CsY(SeO4)2 [P-3] by DFT-r2SCAN -> average volume per atom 19.2 Å^3/atom